First-principles data

r2SCAN+U run on Ti₃V₂Sb(PO₄)₆ (space group No. 146) finished: volume per atom = 12 Å³ per atom
r²SCAN run on MoRh₆Zn₅ (space group No. 65) finished: plasma energy = 3.22 eV, rms electron group velocity at E_F = 3.98 ×10⁵ m/s, ρ_0 × λ = 20.9 ×10⁻¹⁶ Ω m², minimum plasma energy ħω_p = 2.72 eV, maximum plasma frequency = 3.64 eV, product of bulk resistivity and mean free path (ρ_0λ) along the optimal axis = 17.9 ×10⁻¹⁶ Ω m²
PBE0 run on layered α-LiAlO₂ finished: calculated direct band gap = 9.33 eV, crystallographic density D_x = 3.43 g/cm^3, energy relative to the most stable decomposition products = -82 meV/atom [expt.: density = 3.4 g/cm³ (α, theoretical density)]
r²SCAN run on Zr₂Zn (space group No. 139) finished: magnetic moment per atom = 0.0 μB per atom
r2SCAN+U run on CrVO₃ (space group No. 1) finished: effective electron mass at 4° to the [11̄0] direction = 3.0 m_e, effective electron mass at 10° to the [110] direction = 3.4 m_e
HSE run on LiRa2AmO6 (space group Fm-3m) finished: calculated energy band gap = 2.1 eV
r²SCAN run on AgAs₂O₆ (space group No. 15) finished: Ag 4d orbital occupancy per atom = 9.4, centroid of the occupied Ag 4d PDOS (E_VBM = 0) = -2.59 eV, As 4s orbital occupancy per atom = 0.5, centroid of the occupied As 4s PDOS (E_VBM = 0) = -9.72 eV, As 4p orbital occupancy per atom = 1.2, centroid of the occupied As 4p PDOS (E_VBM = 0) = -5.78 eV
TASK run on Pb₃SeTe₂ (space group No. 65), at 4 GPa finished: density of states N(E) averaged over approximately E_F ± 0.2 eV = 0.340 states/eV per atom
r2SCAN+rVV10 with dielectric-dependent hybrid r2SCAN band edges run on tetragonal MgSiAs₂(001)/cubic AlAs(100) stack, coincidence cell 2 (remark: not checked against measurements) finished: valence band discontinuity ΔE_v (positive if higher in the film) = 0.27 eV, conduction band discontinuity ΔE_c (positive if higher in the film) = 0.01 eV
r²SCAN run on BaAl2 (space group P6/mmm) finished: volume per atom = 32 Å³ per atom
r²SCAN run on CsHgZn₃As₃ (space group No. 25) finished: E_f = -0.3 eV/atom
r²SCAN run on Ba₄ZrTi₃O₁₂ (space group No. 166) finished: shear modulus μ = 60.6 GPa, elastic modulus (E) = 159 GPa, Poisson ratio (ν) = 0.31, crystallographic density D_x = 5.74 g/cm^3, inverse volume compressibility = 137 GPa, universal elastic anisotropy (A_U) = 0.82